| crystal | symmetry | system | theory | remark | effective mass of electrons [m_0] | lab value |
|---|---|---|---|---|---|---|
| CdTe | - | -0.5% biaxial strain parallel to (110) | r2SCAN+D4 | - | 0.09 | unstrained CdTe (F-43m): electron mass 0.11 m_e (density-of-states) |
| ScInN2 | P4/mmm | - | SCAN | - | 0.14 | - |
| GaAs | - | uniaxial strain ∥ [001]: +1.5% | PBEsol | - | 0.02 | unstrained GaAs (zinc blende, F-43m): electron mass 0.067 m_e (0 K) |
| SrCaPb | Pnma | - | r2SCAN+rVV10 | - | 0.26 | - |
| NaBi(BO₃)₂ | R-3, rhombohedral | - | r2SCAN | - | 1.21 | - |
| cubic antiperovskite K₃AuO | - | -1.5% biaxial strain parallel to (001) | WC | doubtful | 0.34 | - |
| GaSc₂Al₃N₆ | Amm2, orthorhombic | - | r2SCAN | - | 0.44 | - |
| HfOS | P2₁3, cubic | - | LDA | - | 0.85 | - |
| 1T-SnS₂ | - | - | PBE+D3(BJ) | - | 0.38 | - |
| ordered Ga₀.₇₅Al₀.₂₅As | R3m, rhombohedral | - | LDA | - | 0.04 | - |
| MgMnCl6 | R3 | - | r2SCAN+rVV10 | - | 5.43 | - |
| AlAs | - | +1% biaxial strain parallel to (111) | PBE | - | 0.33 | unstrained AlAs (zincblende, F-43m): electron mass 0.35 m_e (300 K) |
| Zn₈S₂Se₃Te₃ | Pm, monoclinic | - | PBE | - | 0.10 | - |
| ordered Ga₀.₅Al₀.₅N | R3m, rhombohedral | -1.6% biaxial strain parallel to (0001) | r2SCAN | - | 0.25 | - |
| MgAl₂GeN₄ | I-4, tetragonal | - | vdW-DF-cx | - | 0.26 | - |
| AgNbO₃ | Ima2, orthorhombic | - | r2SCAN | - | 0.80 | - |